Simulation summary

a-Al0.59Ti0.29Hf0.12O1.71 by r²SCAN+rVV10 (remark: a learned potential made the glass) → Cahill-Pohl lower limit to the thermal conductivity at 300 K 1.2 W/(m·K), Cahill minimum lattice thermal conductivity κ_min at high temperature 1.5 W/(m·K), longitudinal sound speed cL 6.53 km s⁻¹, transverse sound velocity 3.45 km s⁻¹
In2SrGe (P21/m) by r²SCAN → unscreened Drude plasma frequency ħω_p 3.04 eV, minimum unscreened plasma energy over polarizations 1.73 eV, lowest plasmon energy ħω_pl 11.67 eV, plasmonic figure of merit −ε′/ε″ at 633 nm 0.08, opaque-surface solar absorptance α_sol 42 %, fraction of daylight transmitted by a 10-nm-thick film 21 %
AgYSe2 (R-3m) by SevenNet-0 (machine-learned potential) → incompressibility 58 GPa
InAlS2 (I4/mcm) by r²SCAN → C11 72.3 GPa, C12 23.6 GPa, C13 12.7 GPa, C33 132 GPa, C44 27.9 GPa, C66 17.2 GPa
SnNa5P3 (P21/c) by r²SCAN → shear modulus of elasticity 18.0 GPa, Young's modulus 45.5 GPa, Poisson's ratio ν 0.27, calculated density 2.66 g/cc, inverse volume compressibility 32.0 GPa, universal elastic anisotropy index 0.13
BaS3O9 (P21) by r²SCAN → wavenumber of the highest-lying longitudinal polar phonon 1346 1/cm
TcNa2CsO4 (I-42m) by r²SCAN → electron DOS mass mde 3.4 m_0, conduction-band effective DOS at 300 K 1.6e+20 cm⁻³, energy offset of the next same-spin conduction band 0.00 eV, hole effective mass mh* 5.3 m_0, density-of-states mass md* for holes 6.2 m_0, effective density of states at the valence band edge at 300 K 3.9e+20 cm⁻³
Al3CuTa2 (R-3m) by EAM (force field) (remark: doubtful: it relaxed to a cell whose proportions differ from the given one's by over 8%) → lowest zone-center optical phonon frequency (negative if imaginary) -45.78 1/cm
TlHf2C MAX phase by r²SCAN → ΔHf -0.75 eV/atom
K7O12Cl (R-3) by r²SCAN → volume magnetization μ0M 0.20 T
GaNiNaF6 (P42nm) by r²SCAN+U → in-plane (ab) electron effective mass 44 m_0, effective electron mass in the c direction 49 m_0
Mn2Cs3O4 (P21/c) by r²SCAN → mean-field critical temperature 502 K, Weiss temperature -496 K